Calculated properties

When 2H-tin disulfide [P-3m1, trigonal] ((0001) plane strained biaxially by -1%) is calculated with PBE+D3, the volume is 23.1 Å³ per atom.